DFT results

compound; symmetry; system; theory; remark; result; observed
Pd3V; P6_3/mmc; -; GGA-PBEsol; -; net magnetic moment 0.26 μB/atom; -
Rb2Te2; P-62m; -; r2SCAN+rVV10 shifted to the HSE06 gap; -; "refractive index at 589 nm (across c) 1.91; refractive index at 589 nm (along c) 2.83"; -
CuInS5Zn3; P1; vacancy on the indium sublattice (V_In), Wyckoff position 1a (0.5, 0.06, 0.8); r2SCAN with HSE06 band edges; further charges may be stable; "transition level above valence band (+1/-2) 0.51 eV; transition level below conduction band (+1/-2) 1.67 eV; transition level above valence band (-2/-3) 1.69 eV; transition level below conduction band (-2/-3) 0.49 eV"; -
Co2Ga8Mn; Cmmm; Sn as a dilute alloying solute; r²SCAN; it replaces Ga; "heat of solution at saturation 0.21 eV; change of volume 6.9 Å³ per solute atom"; -
As5Ga6InSb2; Imm2; pressure: 1.5 GPa; PET-OMat-S (machine-learned potential); -; lowest optical phonon at the zone centre (negative if imaginary) 32.35 cm⁻¹; -
Mo5W4Zr; P4/mmm; -; r²SCAN; -; "nearest neighbours (W–Mo) 2.70 Å; nearest neighbours (Zr–Mo) 2.88 Å"; -
CrLi3O4; P2_12_12_1; -; r2SCAN+U; -; "electrons per atom (filled shells, Cr 3d) 3.9; band centre from the valence band top (filled shells, Cr 3d) -5.01 eV; electrons per atom (filled shells, O 2p) 5.0; band centre from the valence band top (filled shells, O 2p) -3.98 eV"; -
F7Li2V2; P-1; -; r2SCAN+U; -; formation energy -3.09 eV/atom; -
Zn2SiO5; Imm2; at 300 K; r²SCAN; -; "frequency below which heat is carried (50%) 47 cm-1; frequency below which heat is carried (90%) 96 cm-1"; -
AlBPt6Sr2; R-3m; -; r²SCAN; -; "width of hyperbolic range 0.00 eV; mean interband ε2 from 800 to 2500 nm 21"; -
InPt2Tb; P6_3/mmc; -; r²SCAN; -; states at Fermi level with spin-orbit coupling 0.52 per eV per atom; -
Ir2O7Sr3; I4/mmm; -; r²SCAN; -; "mean field temperature 355 K; Curie Weiss temperature 335 K; magnon bandwidth 650 meV"; Ir2O7Sr3 (phase not stated): Curie-Weiss temperature = -17 K (single crystal, in the basal plane, Curie-Weiss fit at 7 T)